First-principles data

[a learned potential, harmonic, on a structure that the potential relaxed and DFT didn't] calcium titanium oxide Ca₂TiO₄ (#62): ratio of the lowest phonon gap's upper edge to its lower (1 if there is no gap) by a learned potential = 1.34, zero-point energy by a learned potential = 67.0 meV per atom, vibrational entropy at 298 K by a learned potential = 130.9 J/(mol K)
[PBEsol+DMFT] Mo-Ru compound MoRu₆ (#12), -2.4% isotropic strain within the (001) plane: electronic heat capacity coefficient γ = 19.775 mJ/(mol K²)
[r²SCAN] PdRh2Se4 (Fd-3m): energy above hull = 2 meV/atom, cohesive energy = 4.06 eV/atom, states at Fermi level = 0.46 per eV per atom, unenhanced Sommerfeld coefficient = 7.56 mJ/(mol K²), density = 7.42 g/cm³
[r2SCAN+rVV10] cesium yttrium cadmium selenide CsYCdSe₃ (#63): isochoric heat capacity (50 K) = 71.4 J/(mol K), isochoric heat capacity (100 K) = 116.4 J/(mol K), isochoric heat capacity (200 K) = 139.8 J/(mol K), isochoric heat capacity (298 K) = 145.2 J/(mol K), isochoric heat capacity (600 K) = 148.2 J/(mol K), isochoric heat capacity (1000 K) = 149.4 J/(mol K)
[PBEsol+DMFT] Mo-Ni-Ga compound Mo₂NiGa (#216): electronic heat capacity coefficient γ = 12.156 mJ/(mol K²)
[r2SCAN+rVV10] barium magnesium uranium sulfide Ba₃MgUS₆ (#167): vibrational entropy (50 K) = 44 J/(mol K), vibrational entropy (100 K) = 132 J/(mol K), vibrational entropy (200 K) = 276 J/(mol K), vibrational entropy (298 K) = 375 J/(mol K), vibrational entropy (600 K) = 560 J/(mol K), vibrational entropy (1000 K) = 700 J/(mol K)
[r2SCAN+rVV10] non-crystalline Al₂O₃-TiO₂ (45 mol% TiO₂, balance Al₂O₃) (remark: a learned potential made the glass): vibrational entropy at 300 K = 1.68 k_B per atom, zero-point energy = 86.5 meV/atom
[r²SCAN] barium aluminum germanide Ba₃Al₂Ge₄ (#12): energy above hull = 0.0 meV/atom, cohesive energy = 3.81 eV/atom, states at Fermi level = 0.03 per eV per atom, unenhanced Sommerfeld coefficient = 0.63 mJ/(mol K²), density = 5.14 g/cm³
[GGA-PBEsol] half-Heusler TiIrAs: lowest optical phonon at the zone centre (negative if imaginary) = 205.1 cm⁻¹, mean linear thermal expansion coefficient at 300 K = 6.556 10⁻⁶/K, mean Grüneisen parameter at 300 K = 1.631, heat capacity at constant pressure at 300 K = 69.45 J/(mol K), entropy at 298.15 K = 87.63 J/(mol K), birefringence (extraordinary less ordinary index) = 0.000
[r²SCAN] Sr-Ca-Al compound Sr₂CaAl (#123): energy above hull = 80 meV/atom, cohesive energy = 2.38 eV/atom, states at Fermi level = 0.78 per eV per atom, unenhanced Sommerfeld coefficient = 7.32 mJ/(mol K²), density = 2.52 g/cm³
[r²SCAN] ErSi (Pnma): energy above hull = 0.0 meV/atom, states at Fermi level = 0.42 per eV per atom, unenhanced Sommerfeld coefficient = 1.98 mJ/(mol K²), density = 7.80 g/cm³ [measured: density = 7.874 g/cm³ (FeB type, X-ray)]
[PBEsol+DMFT] SrPdZnAsSb (#129): electronic heat capacity coefficient γ = 5.715 mJ/(mol K²)
[r2SCAN+rVV10] SnSbTeSe₂ (#11): energy above hull = 74 meV/atom, cohesive energy = 3.09 eV/atom, states at Fermi level = 0.33 per eV per atom, unenhanced Sommerfeld coefficient = 3.85 mJ/(mol K²), density = 5.68 g/cm³, formation energy with spin-orbit coupling = -0.243 eV/atom
[PBEsol+DMFT] Rh-Ga compound Rh₃Ga (#225): electronic heat capacity coefficient γ = 26.696 mJ/(mol K²)
[r2SCAN+rVV10] manganese chromium telluride Mn₃Cr₂Te₈ (#164): energy above hull = 10 meV/atom, cohesive energy = 3.36 eV/atom, states at Fermi level = 0.39 per eV per atom, unenhanced Sommerfeld coefficient = 12.0 mJ/(mol K²), density = 6.31 g/cm³, formation energy with spin-orbit coupling = -0.445 eV/atom
[r²SCAN] Mn-Ir-Zn compound Mn₂Ir₉Zn (#123): energy above hull = 78 meV/atom, cohesive energy = 6.14 eV/atom, states at Fermi level = 1.03 per eV per atom, unenhanced Sommerfeld coefficient = 29.0 mJ/(mol K²), density = 18.88 g/cm³, formation energy with spin-orbit coupling = -0.145 eV/atom